CaAg2PuCl8 in P2/m, No. 10; r2SCAN+rVV10; energy above hull (E_hull) 32 meV/atom; cohesive energy of the solid 3.69 eV/atom; density ρ 4.13 g cm⁻³; formation enthalpy with spin-orbit coupling -1.789 eV/atom
orthorhombic CaTiO3 in Pnma, No. 62; r2SCAN; energy above hull (E_hull) 0.0 meV/atom; cohesive energy of the solid 6.51 eV/atom; density ρ 4.05 g cm⁻³; vs experimental value: density 4 g/cm³
Cs3H2I in P-3m1, No. 164; r2SCAN+rVV10; energy above hull (E_hull) 46 meV/atom; cohesive energy of the solid 2.16 eV/atom; density ρ 3.77 g cm⁻³; formation enthalpy with spin-orbit coupling -0.751 eV/atom
Cs3PdF6 in P4/mnc; r2SCAN; energy above hull (E_hull) 21 meV/atom; cohesive energy of the solid 3.59 eV/atom; density ρ 4.76 g cm⁻³
Cs2MgMnBr6 in R-3m; r2SCAN+U+rVV10; energy above hull (E_hull) 13 meV/atom; density ρ 4.35 g cm⁻³
Sb2OSe2 in Cmc21, No. 36; r2SCAN; energy above hull (E_hull) 125 meV/atom; cohesive energy of the solid 3.13 eV/atom; density ρ 5.79 g cm⁻³; formation enthalpy with spin-orbit coupling -0.523 eV/atom
SrCa7Mn5Ti3O22 in P1, No. 1; r2SCAN+U; energy above hull (E_hull) 94 meV/atom; density ρ 4.22 g cm⁻³
Sc3TeCl7 in P3m1, No. 156; r2SCAN+rVV10; energy above hull (E_hull) 39 meV/atom; cohesive energy of the solid 4.52 eV/atom; density ρ 2.79 g cm⁻³; formation enthalpy with spin-orbit coupling -2.308 eV/atom
K2YUSe4 in P2/m, No. 10; r2SCAN+rVV10; energy above hull (E_hull) 5 meV/atom; cohesive energy of the solid 4.71 eV/atom; density ρ 5.07 g cm⁻³; formation enthalpy with spin-orbit coupling -1.824 eV/atom
Rb2NaAlCl6 in Fm-3m, No. 225; r2SCAN+rVV10; energy above hull (E_hull) 0.0 meV/atom; cohesive energy of the solid 3.59 eV/atom; density ρ 2.86 g cm⁻³
Ba5Si2N6 in C2/m, No. 12; r2SCAN; energy above hull (E_hull) 34 meV/atom; cohesive energy of the solid 4.76 eV/atom; density ρ 5.55 g cm⁻³
Sm2CoPdO6 in P21/c, No. 14; r2SCAN+U (remark: 4f levels left out); energy above hull (E_hull) 0.0 meV/atom; density ρ 7.88 g cm⁻³; total magnetic moment μ_tot excluding 4f electrons 0.00 μB per formula unit
NiMnV2O7 in C2, No. 5; r2SCAN+U; energy above hull (E_hull) 24 meV/atom; density ρ 4.05 g cm⁻³
Li2AgVCl6 in R3; r2SCAN+U; energy above hull (E_hull) 18 meV/atom; density ρ 3.11 g cm⁻³
Tl2TeBr2Cl4 in I4/m; r2SCAN+rVV10; energy above hull (E_hull) 0.0 meV/atom; cohesive energy of the solid 2.63 eV/atom; density ρ 5.26 g cm⁻³; formation enthalpy with spin-orbit coupling -0.870 eV/atom
Li10N3I in P-6m2; r2SCAN; energy above hull (E_hull) 0.0 meV/atom; cohesive energy of the solid 2.84 eV/atom; density ρ 2.12 g cm⁻³; formation enthalpy with spin-orbit coupling -0.596 eV/atom